First-principles data

compound; symmetry; system; observed; functional; entropy S at T = 298.15 K [J/(mol K)]
CaCd2Sb2; P-3m1; -; -; GGA-PBEsol; 225.80
WC-type TaC; P-6m2; -; TaC (Fm-3m): standard entropy = 10.1 cal/(mol K) (298 K, S298 - S0, without zero-point entropy); PET-OMAD-S (machine-learned potential); 43.46
K1 P1 Sn1; No. 186; -; -; PET-OMAD-S (machine-learned potential); 114.27
trigonal SrGe₂; -; -; -; PET-OMAD-S (machine-learned potential); 117.99
Ni1 Rh3; No. 187; -; -; PET-OMAD-S (machine-learned potential); 122.36
K2PdBr4; P4/mmm; -; -; GGA-PBEsol; 324.66
Ge1 Mg1 N2; No. 160; -; -; PET-OMAD-S (machine-learned potential); 60.92
Ca1 Mg2 N2; No. 164; -; -; GGA-PBEsol; 88.05
Ir1 Ru1; No. 123; -; -; PET-OMAD-S (machine-learned potential); 63.26
cooperite (PtS); -; at 10 GPa; PtS (P42/mmc) at ambient pressure: standard entropy = 55.1 J/(mol K) (298 K); PET-OMAD-S (machine-learned potential); 56.84
Al1 B1 P2; No. 115; -; -; PET-OMAD-S (machine-learned potential); 66.72
wurtzite InSb; No. 186; -; InSb (F-43m): standard entropy = 86.2 J/(mol K) (298.15 K); GGA-PBEsol; 89.48